r2SCAN+rVV10 gives monoclinic La6AsP2S3 [C2/m, no. 12] a 5d-projected electron count per La site in the occupied bands of 2.0, a 4f-projected electron count per La site in the occupied bands of 0.2, a band center ε_4f − E_F of occupied La states of -2.44 eV, a 4s-projected electron count per As site in the occupied bands of 1.4, a band center ε_4s − E_F of occupied As states of -10.48 eV and a 4p-projected electron count per As site in the occupied bands of 3.7.
r2SCAN meta-GGA predicts that orthorhombic La2Pt6GaSi [Pmmn, no. 59] has a 5d-projected electron count per La site in the occupied bands of 1.9, a band center ε_5d − E_F of occupied La states of -3.37 eV, a 4f-projected electron count per La site in the occupied bands of 0.2, a band center ε_4f − E_F of occupied La states of -2.68 eV, a 5d-projected electron count per Pt site in the occupied bands of 9.0 and a band center ε_5d − E_F of occupied Pt states of -3.63 eV.
r2SCAN meta-GGA predicts that Pd8AsP2 [Cm] has a 4d-projected electron count per Pd site in the occupied bands of 9.2, a band center ε_4d − E_F of occupied Pd states of -3.23 eV, a 4s-projected electron count per As site in the occupied bands of 1.7, a band center ε_4s − E_F of occupied As states of -11.64 eV, a 4p-projected electron count per As site in the occupied bands of 3.5 and a band center ε_4p − E_F of occupied As states of -4.41 eV.
r2SCAN meta-GGA predicts that tetragonal Sr2IrPt3As4 [P-4m2, no. 115] has a 4p-projected electron count per As site in the occupied bands of 3.7 and a band center ε_4p − E_F of occupied As states of -4.45 eV.
r2SCAN meta-GGA gives tetragonal ordered Mg3In0.8Ga0.2 [P4/mmm, no. 123] a 4p-projected electron count per Ga site in the occupied bands of 3.5 and a band center ε_4p − E_F of occupied Ga states of -2.43 eV.
r2SCAN meta-GGA predicts that orthorhombic TaMnRuPt [Pmmm, no. 47] has a 5d-projected electron count per Pt site in the occupied bands of 8.9 and a band center ε_5d − E_F of occupied Pt states of -4.47 eV.
r2SCAN+rVV10 predicts that tetragonal Tl9SmTe6 [I4/m, no. 87] has a 6s-projected electron count per Tl site in the occupied bands of 1.8, a barycentre of the filled part of the Tl 6s band referenced to the valence band edge E_v of -5.18 eV, a 6p-projected electron count per Tl site in the occupied bands of 1.2, a 5d-projected electron count per Sm site in the occupied bands of 1.9, a 5s-projected electron count per Te site in the occupied bands of 1.7 and a barycentre of the filled part of the Te 5s band referenced to the valence band edge E_v of -10.66 eV.
r2SCAN meta-GGA predicts that monoclinic KY2OsO6 [P21/c, no. 14] has a 2p-projected electron count per O site in the occupied bands of 4.9 and a barycentre of the filled part of the O 2p band referenced to the valence band edge E_v of -3.38 eV.
r2SCAN meta-GGA predicts that monoclinic Li2BiInSe4 [P2/m, no. 10] has a 6s-projected electron count per Bi site in the occupied bands of 2.0, a barycentre of the filled part of the Bi 6s band referenced to the valence band edge E_v of -9.94 eV, a 6p-projected electron count per Bi site in the occupied bands of 2.2, a 5s-projected electron count per In site in the occupied bands of 1.0, a barycentre of the filled part of the In 5s band referenced to the valence band edge E_v of -5.74 eV and a 5p-projected electron count per In site in the occupied bands of 1.6.
r2SCAN+U predicts that monoclinic Na2CoTeO6 [Cc, no. 9] has a 3d-projected electron count per Co site in the occupied bands of 6.9, a barycentre of the filled part of the Co 3d band referenced to the valence band edge E_v of -3.13 eV, a 5s-projected electron count per Te site in the occupied bands of 0.7, a barycentre of the filled part of the Te 5s band referenced to the valence band edge E_v of -9.10 eV, a 5p-projected electron count per Te site in the occupied bands of 1.2 and a barycentre of the filled part of the Te 5p band referenced to the valence band edge E_v of -5.07 eV.
r2SCAN meta-GGA predicts that ScCmO4 [P4/mmm] has a 2p-projected electron count per O site in the occupied bands of 4.7 and a band center ε_2p − E_F of occupied O states of -2.70 eV.
r2SCAN+rVV10 gives rhombohedral Ce2SiCl2 [R-3m, no. 166] a 5d-projected electron count per Ce site in the occupied bands of 1.8, a barycentre of the filled part of the Ce 5d band referenced to the valence band edge E_v of -2.76 eV, a 4f-projected electron count per Ce site in the occupied bands of 1.2, a barycentre of the filled part of the Ce 4f band referenced to the valence band edge E_v of -0.12 eV, a 3p-projected electron count per Si site in the occupied bands of 3.1 and a barycentre of the filled part of the Si 3p band referenced to the valence band edge E_v of -1.07 eV.
r2SCAN meta-GGA predicts that ScTiCu4ZnAl [P4/mmm] has a 3d-projected electron count per Sc site in the occupied bands of 2.2, a band center ε_3d − E_F of occupied Sc states of -2.17 eV, a 3d-projected electron count per Ti site in the occupied bands of 3.1, a band center ε_3d − E_F of occupied Ti states of -2.03 eV, a 3d-projected electron count per Cu site in the occupied bands of 9.7 and a band center ε_3d − E_F of occupied Cu states of -3.55 eV.
r2SCAN meta-GGA gives tetragonal Y2AsSe [I41/amd, no. 141] a 4d-projected electron count per Y site in the occupied bands of 2.1, a 4s-projected electron count per As site in the occupied bands of 1.5, a band center ε_4s − E_F of occupied As states of -11.51 eV, a 4p-projected electron count per As site in the occupied bands of 4.0, a band center ε_4p − E_F of occupied As states of -3.37 eV and a 4p-projected electron count per Se site in the occupied bands of 4.6.
r2SCAN meta-GGA gives Ba3Sc2Cr2As2O5 [I4/mmm] a 5p-projected electron count per Ba site in the occupied bands of 5.9, a band center ε_5p − E_F of occupied Ba states of -12.75 eV, a 3d-projected electron count per Sc site in the occupied bands of 1.3, a band center ε_3d − E_F of occupied Sc states of -4.06 eV, a 3d-projected electron count per Cr site in the occupied bands of 4.9 and a band center ε_3d − E_F of occupied Cr states of -1.76 eV.
r2SCAN meta-GGA gives tetragonal LaMg2Sn2 [P4/mmm, no. 123] a 5p-projected electron count per Sn site in the occupied bands of 3.4 and a band center ε_5p − E_F of occupied Sn states of -2.59 eV.
r2SCAN meta-GGA gives Ca2Ag7 [Cmcm] a 4d-projected electron count per Ag site in the occupied bands of 9.9 and a band center ε_4d − E_F of occupied Ag states of -4.93 eV.
r2SCAN meta-GGA gives orthorhombic La2RuN3 [Immm, no. 71] a 2p-projected electron count per N site in the occupied bands of 3.9 and a band center ε_2p − E_F of occupied N states of -2.78 eV.
r2SCAN meta-GGA gives monoclinic LaAc2NpO8 [P2/m, no. 10] a 2p-projected electron count per O site in the occupied bands of 4.6 and a barycentre of the filled part of the O 2p band referenced to the valence band edge E_v of -1.98 eV.
r2SCAN meta-GGA predicts that cubic HfIrPtZn [F-43m, no. 216] has a 5d-projected electron count per Hf site in the occupied bands of 3.1, a band center ε_5d − E_F of occupied Hf states of -3.78 eV, a 5d-projected electron count per Ir site in the occupied bands of 8.2, a band center ε_5d − E_F of occupied Ir states of -3.08 eV, a 5d-projected electron count per Pt site in the occupied bands of 9.0 and a band center ε_5d − E_F of occupied Pt states of -4.15 eV.
r2SCAN meta-GGA predicts that cubic Cu7P [Fm-3m, no. 225] has a 3d-projected electron count per Cu site in the occupied bands of 9.8, a band center ε_3d − E_F of occupied Cu states of -3.35 eV, a 3p-projected electron count per P site in the occupied bands of 4.0 and a band center ε_3p − E_F of occupied P states of -5.19 eV.
r2SCAN meta-GGA gives tetragonal U2Rh2Sn [P4/mbm, no. 127] a 6d-projected electron count per U site in the occupied bands of 2.7, a band center ε_6d − E_F of occupied U states of -2.93 eV, a 5f-projected electron count per U site in the occupied bands of 2.9, a band center ε_5f − E_F of occupied U states of -0.89 eV, a 4d-projected electron count per Rh site in the occupied bands of 8.2 and a band center ε_4d − E_F of occupied Rh states of -3.05 eV.
r2SCAN+rVV10 gives triclinic C13H11ClF2N2O3 [P-1, no. 2] a 2p-projected electron count per C site in the occupied bands of 2.6, a barycentre of the filled part of the C 2p band referenced to the valence band edge E_v of -5.49 eV, a 1s-projected electron count per H site in the occupied bands of 0.7, a barycentre of the filled part of the H 1s band referenced to the valence band edge E_v of -5.60 eV, a 2p-projected electron count per O site in the occupied bands of 4.4 and a barycentre of the filled part of the O 2p band referenced to the valence band edge E_v of -4.82 eV.
r2SCAN meta-GGA gives CaBe2Ge2-type ThCo2P2 a 6d-projected electron count per Th site in the occupied bands of 3.0, a 5f-projected electron count per Th site in the occupied bands of 0.7, a band center ε_5f − E_F of occupied Th states of -2.06 eV, a 3d-projected electron count per Co site in the occupied bands of 7.9, a band center ε_3d − E_F of occupied Co states of -2.04 eV and a 3p-projected electron count per P site in the occupied bands of 3.5.
r2SCAN meta-GGA predicts that hexagonal Ti3Fe2Ga3 [P-62m, no. 189] has a 4p-projected electron count per Ga site in the occupied bands of 2.4 and a band center ε_4p − E_F of occupied Ga states of -3.25 eV.
r2SCAN meta-GGA gives tetragonal V4Mn3Rh [P4/mmm, no. 123] a 3d-projected electron count per V site in the occupied bands of 3.9, a band center ε_3d − E_F of occupied V states of -2.11 eV, a 3d-projected electron count per Mn site in the occupied bands of 5.8, a band center ε_3d − E_F of occupied Mn states of -2.68 eV, a 4d-projected electron count per Rh site in the occupied bands of 8.3 and a band center ε_4d − E_F of occupied Rh states of -3.74 eV.
r2SCAN meta-GGA predicts that FeRh3 [Cmmm] has a 3d-projected electron count per Fe site in the occupied bands of 6.4, a band center ε_3d − E_F of occupied Fe states of -3.68 eV, a 4d-projected electron count per Rh site in the occupied bands of 8.2 and a band center ε_4d − E_F of occupied Rh states of -2.99 eV.
r2SCAN meta-GGA gives orthorhombic CaYPt10 [Pmmm, no. 47] a 4d-projected electron count per Y site in the occupied bands of 1.8, a band center ε_4d − E_F of occupied Y states of -3.29 eV, a 5d-projected electron count per Pt site in the occupied bands of 9.0 and a band center ε_5d − E_F of occupied Pt states of -3.38 eV.
r2SCAN+rVV10 predicts that trigonal Ge3Te2Se [P3m1, no. 156] has a 4s-projected electron count per Ge site in the occupied bands of 1.9, a barycentre of the filled part of the Ge 4s band referenced to the valence band edge E_v of -7.46 eV, a 4p-projected electron count per Ge site in the occupied bands of 2.1, a 5s-projected electron count per Te site in the occupied bands of 1.8, a barycentre of the filled part of the Te 5s band referenced to the valence band edge E_v of -11.62 eV and a 5p-projected electron count per Te site in the occupied bands of 4.1.
r2SCAN meta-GGA predicts that orthorhombic CaPtInSn [Cmc21, no. 36] has a 5s-projected electron count per Sn site in the occupied bands of 1.4, a band center ε_5s − E_F of occupied Sn states of -7.78 eV, a 5p-projected electron count per Sn site in the occupied bands of 3.0 and a band center ε_5p − E_F of occupied Sn states of -3.27 eV.
r2SCAN+U gives gadolinium iron garnet (Gd3Fe5O12) a 2p-projected electron count per O site in the occupied bands of 5.1 and a barycentre of the filled part of the O 2p band referenced to the valence band edge E_v of -2.54 eV.
r2SCAN meta-GGA gives Sc2MgIr [P4/mmm] a 3d-projected electron count per Sc site in the occupied bands of 1.9, a band center ε_3d − E_F of occupied Sc states of -2.22 eV, a 5d-projected electron count per Ir site in the occupied bands of 8.1 and a band center ε_5d − E_F of occupied Ir states of -3.23 eV.